{"compound": "K2MnV2O7", "space_group": "P-421m", "method": "r²SCAN+U", "total spin moment per formula unit [μB]": 0.00}
{"compound": "Hf₄VTe₄", "space_group": "I4/m", "method": "DFT (PBEsol)", "total spin moment [μB per formula unit]": 0.00}
{"compound": "Mn₃Os", "space_group": "I4/mmm", "method": "DFT (PBE)", "total magnetic moment per formula unit [μB]": 0.00}
{"compound": "Li2WO4·H2O", "space_group": "Pna21", "method": "r2SCAN meta-GGA", "total magnetic moment [μB per formula unit]": 0.00}
{"compound": "RbCr₈O₁₆", "space_group": "P4/n", "method": "r2SCAN meta-GGA", "total magnetic moment per formula unit [μB]": 17.0}
{"compound": "BaZnInPb₂", "space_group": "I4mm", "method": "r2SCAN meta-GGA", "magnetic moment [μB per formula unit]": 0.00}
{"compound": "SrBi2S4", "space_group": "R-3m", "method": "r²SCAN+rVV10", "total magnetization [μB per formula unit]": 0.00}
{"compound": "L12 FeNi₃", "method": "DFT (PBEsol)", "total magnetic moment per formula unit [μB]": 4.76}
{"compound": "CsHIF7", "space_group": "P-1", "method": "r2SCAN meta-GGA", "total magnetization [μB per formula unit]": 0.00}
{"compound": "KNaMnH₆", "space_group": "P4/nmm", "method": "DFT (PBEsol)", "remark": "another spin order may be lower", "total magnetization [μB per formula unit]": 3.00}
{"compound": "TaMnNi6", "space_group": "P4/mmm", "method": "r2SCAN meta-GGA", "net magnetic moment [μB per formula unit]": 4.92}
{"compound": "AuScSe₂", "space_group": "R3̄m", "method": "r²SCAN+rVV10", "total magnetic moment [μB/formula unit]": 0.00}
{"compound": "KHTe2O6F2", "space_group": "P-1", "method": "r²SCAN+rVV10", "total magnetization [μB per formula unit]": 0.00}
{"compound": "Li5CuO3", "space_group": "Imm2", "method": "r²SCANh", "total spin moment [μB per formula unit]": 0.00}
{"compound": "corundum-type Cr₂O₃", "method": "revPBE+D3", "remark": "in its own antiferromagnetic order", "total magnetic moment [μB/formula unit]": 0.00}
{"compound": "L12 FePt3", "space_group": "Pm-3m", "method": "r²SCAN+D4", "remark": "in its own antiferromagnetic order", "net moment per formula unit [μB]": 0.00}
{"compound": "SrMn(AsO4)2", "space_group": "C2/m", "method": "r²SCAN+U", "net magnetic moment [μB per formula unit]": 0.00}
{"compound": "MnAlPb", "space_group": "P4/nmm", "method": "SCAN", "remark": "another spin order may be lower", "total spin moment [μB per formula unit]": 2.95}
{"compound": "Cd₂Ga₃P₃Se₂", "space_group": "P2₁", "method": "r²SCAN+rVV10", "total magnetic moment [μB/formula unit]": 0.00}
{"compound": "Li₂TlCa₄InO₈", "space_group": "Cmmm", "method": "r²SCAN+rVV10", "magnetic moment per formula unit [μB]": 0.00}
{"compound": "BeGeAsP", "space_group": "Cc", "method": "r2SCAN meta-GGA", "magnetic moment per formula unit [μB]": 0.00}
{"compound": "CaB2C2", "space_group": "I4/mcm", "method": "HSE06 hybrid DFT", "total spin moment [μB per formula unit]": 0.00}
{"compound": "VZr₃S₂Se₆", "space_group": "Pm", "method": "PBE+D3(BJ)", "remark": "another spin order may be lower", "total spin moment per formula unit [μB]": 1.12}
{"compound": "Co₆PtNi", "space_group": "C2/m", "method": "HISS", "total spin moment [μB/formula unit]": 12.89}